DFT results

| crystal | symmetry | theory | cell volume V (hexagonal axes) [Å³] | number of atoms in the cell |
|---|---|---|---|---|
| AgCrTe$_{2}$ | R-3m | HSE | 349.3 | 12 |